| Compound | Symmetry | Case | Theory | Remark | Lowest ω_opt(Γ) (< 0 if imaginary) [cm⁻¹] |
|---|---|---|---|---|---|
| tetragonal NiTa | P4/nmm, no. 129 | +1.5% biaxial strain in the (001) plane, other dimensions held | PET-MAD-S 1.6 (machine-learned potential) | - | 128.4 |
| cubic ZnRu2W | Fm-3m, no. 225 | - | PET-OMat-S (machine-learned potential) | - | 127.2 |
| trigonal Ti6O | P-31m, no. 162 | - | CHGNet 0.3.0 (machine-learned potential) | - | -102.3 |
| monoclinic ordered Ba0.5Sr0.5Bi5 | C2/m, no. 12 | - | DFT (PBEsol) | - | 16.46 |
| orthorhombic MoNb5 | Cmmm, no. 65 | -3.6% uniaxial strain along [010] | HSE06 hybrid DFT | doubtful: differences from other cells or methods may come from unequal k-meshes, smearings or other settings | 125.8 |
| monoclinic WMoSc2Mg2O8 | C2/m, no. 12 | at 5 GPa | HSE06 hybrid DFT | not the ground state | -236.1 |
| orthorhombic Ge7C | Amm2, no. 38 | - | DFT (PBEsol) | - | 50.26 |
| Pt8Cu | I4/mmm | - | GFN1-xTB (tight binding) | - | 68.17 |
| tetragonal SnCeO4 | P4/mmm, no. 123 | -3% biaxial strain in the (001) plane | rVV10+U+SOC | - | -291.3 |
| trigonal W6Hf7O30 | P3, no. 143 | - | r2SCAN meta-GGA | - | 42.68 |
| orthorhombic SnSTe | I2_12_12_1, no. 24 | -3% uniaxial strain along [100] | DFT (PBEsol) | - | -32.10 |
| tetragonal WTi2 | I4/mmm, no. 139 | +3% biaxial strain in the (001) plane | r2SCAN meta-GGA | - | 150.9 |